[CCSD(T) embedded in RPA+] ordered In0.5Ga0.5As, Al_i diffusion, ordered zinc-blende, charge state +3 (remark: The program warned of gap_may_close; The region's orbitals weren't clearly set apart from the rest in both structures, so the two regions may not be alike): ΔE_m for migration in the (0 0 1) plane = 1.12 eV
[r²SCAN] alumina (space group C2/m), Fe_i diffusion, θ-phase, charge state +3, unpaired electrons: 5: migration energy along [0 1 0] = 0.63 eV, upper-bound migration energy E_m parallel to the (1 0 0) plane = 1.25 eV, upper limit of the migration energy for three-dimensional diffusion = 1.35 eV
[r²SCAN] BN (space group F-43m), Ag migration by the interstitial mechanism, zinc-blende, charge +1: migration barrier for 3D diffusion = 1.63 eV
[RPA+ on HSE06's orbitals] lanthanum aluminate, Cl_i diffusion, rhombohedral, charge state +1 (remark: this method missed its lab check): activation energy for 3D migration = 1.94 eV
[r²SCAN] silicon carbide, diffusion of Si-site N via Si vacancies, 4H, charge state -2, unpaired electrons: 1 (remark: this method missed its lab check): ΔE_m for migration in the (0 0 1) plane = 5.86 eV
[r²SCAN on a learned potential's paths] orthorhombic LaGaO3 (space group Pnma), O migration by the vacancy mechanism, charge: -2, path: the easiest: activation energy for migration = 0.34 eV
[HSE] MgO (space group Fm-3m), Ar migration by the interstitial mechanism, rock-salt, charge 0: migration barrier for 3D diffusion = 0.46 eV
[r²SCAN on a learned potential's paths] FeB-type TiSi (space group Pnma), Si migration by the interstitial mechanism, path: the easiest: activation energy for migration = 0.71 eV
[HSE06 on a learned potential's paths] rock-salt barium oxide (space group Fm-3m), V_O migration, ion charge: -2, path: the easiest: activation energy for migration = 0.78 eV
[RPA+ on HSE06's orbitals] WS2, Fe migration by the interstitial mechanism, bulk 2H, charge +1, unpaired electrons: 3 (remark: The program warned of gap_may_close; this method missed its lab check): ΔE_m for migration in the (0 0 1) plane = 0.37 eV
[HSE] Y3Al5O12 (space group Ia-3d), Co migration by the interstitial mechanism, garnet, charge 0, unpaired electrons: 1: migration barrier for 3D diffusion = 0.37 eV
[r²SCAN] gallium phosphide, Ni_i diffusion, charge state 0: migration barrier for 3D diffusion = 0.66 eV
[HSE] silicon, diffusion of Si-site As via Si vacancies, charge state -1, unpaired electrons: 2 (remark: If the spin changes on the way, to 0 unpaired electrons, the barrier in r2SCAN could be as low as 1.15 eV; If the spin changes on the way, to 0 unpaired electrons, the barrier in HSE06 could be as low as 1.19 eV): migration barrier for 3D diffusion = 1.42 eV, highest TS energy among impurity hops = 1.07 eV
[r²SCAN] SiGe (space group F-43m), V migration by the interstitial mechanism, ordered zinc-blende, charge 0, unpaired electrons: 1 (remark: If the spin changes on the way, to 5 unpaired electrons, the barrier in r2SCAN could be as low as 0.89 eV; If the spin changes on the way, to 5 unpaired electrons, the barrier in HSE06 could be as low as 0.68 eV; If the spin changes on the way, to 3 unpaired electrons, the barrier in r2SCAN could be as low as 1.07 eV; If the spin changes on the way, to 3 unpaired electrons, the barrier in HSE06 could be as low as 0.86 eV): migration barrier for 3D diffusion = 1.38 eV
[r²SCAN] IGZO (space group P2/m), Fe_i diffusion, ordered crystalline, charge state +3, unpaired electrons: 5: migration energy along [0 1 0] = 1.21 eV, upper-bound migration energy E_m parallel to the (0 0 1) plane = 1.75 eV
[RPA+ on r²SCAN's orbitals] cadmium telluride, In_i diffusion, charge state +1 (remark: this method missed its lab check): activation energy for 3D migration = 0.78 eV